compound	space group	method	remark	result
WMn2Pt	P4/mmm	SOGGA11	another spin order may be lower	magnetic moment per formula unit 1.54 μB
orthorhombic Mn4PtHg	Pmc21	GGA-PBE	-	total spin moment 0.00 μB per formula unit
Hf5TaFeIn	P4mm	r²SCAN	-	total spin moment 0.50 μB/formula unit
orthorhombic Fe2BC	Amm2	GGA-PBEsol	another spin order may be lower	net magnetic moment 2.19 μB/formula unit